Within DFT (r2SCAN), the (010) surface of Sc6SiS5 (space group C2/m) (ending in Sc2S2 over Sc2SiS) is found to have a surface energy per unit area of 1.1 J m⁻².
Within DFT (r2SCAN), D019 WCo3 (space group P63/mmc) (at 300 K) is found to have a median mean free path of heat carriers of 25 nm, a median group velocity of heat-carrying phonons of 2.3 km s⁻¹ and a median lifetime of heat-carrying phonons of 13 ps.
Within DFT (r2SCAN), Pd2BaLiGe2 (space group P-3m1) is found to have a plasma frequency ω_p of 4.54 eV, an rms Fermi velocity ⟨v_F²⟩^(1/2) of 6.05 ×10⁵ m/s, a resistivity–mean free path product (ρλ) of 16.9 ×10⁻¹⁶ Ω m², a lowest Drude plasma frequency of 2.82 eV, a maximum Drude plasma frequency of 5.19 eV and a ρλ along the most favorable axis of 13.8 ×10⁻¹⁶ Ω m².
Mn2Hf3S8 (space group C2/m) was studied in DFT (r2SCAN), where its conduction-band effective mass along b equals 0.35 m₀, its electron effective mass at 24° from the c axis equals 0.90 m₀ and its m_e* along [101] equals 6.5 m₀.
BiBa3P (space group Pnma) was studied in r²SCAN+rVV10, where its 3p-projected electron count per P site in the occupied bands equals 5.0 and its normalized first moment of the occupied P 3p projected density of states about the VBM equals -0.77 eV.
Ti3SeBr4Cl3 (space group P3) was studied in r²SCAN+U+rVV10, where its energy above hull (E_hull) equals 14 meV/atom and its density equals 3.80 g/cc.
The (100) surface of Mg8Bi (space group I4/mmm) (4.9 Å film) was studied in hybrid DFT (HSE06), where its work function Φ equals 3.5 eV.
Within r²SCAN+rVV10, CaSr3I8 (space group R-3m) is found to have an energy above hull (E_hull) of 14 meV/atom, a cohesion energy of 3.55 eV per atom, a density of 4.12 g/cc and a formation energy with SOC of -1.888 eV per atom.
Within DFT (r2SCAN), ZnMg2 (space group I4/mcm) is found to have a ratio of absorption cross-section to particle volume for a small sphere suspended in water at wavelengths of 400 to 700 nm of 7.1 μm²/μm³ and a ratio of absorption cross-section to particle volume for a small sphere suspended in water at wavelengths of 700 to 1350 nm of 1.6 μm²/μm³.
Ga2AuCs (space group Cmcm) was studied in DFT (r2SCAN), where its plasma frequency ω_p equals 3.39 eV, its rms Fermi velocity ⟨v_F²⟩^(1/2) equals 5.01 ×10⁵ m/s, its resistivity–mean free path product (ρλ) equals 24.8 ×10⁻¹⁶ Ω m², its lowest Drude plasma frequency equals 1.28 eV, its maximum Drude plasma frequency equals 4.07 eV and its ρλ along the most favorable axis equals 17.2 ×10⁻¹⁶ Ω m².
Within AM05, ZnCa4 (space group I4/mmm) is found to have a lowest optical phonon frequency at Γ (imaginary shown as negative) of 78.14 1/cm.
BiSrNaBr6 (space group P-31c) was studied in r²SCAN+rVV10, where its energy above hull (E_hull) equals 31 meV/atom, its cohesion energy equals 3.16 eV per atom, its density equals 4.33 g/cc and its formation energy with SOC equals -1.499 eV per atom.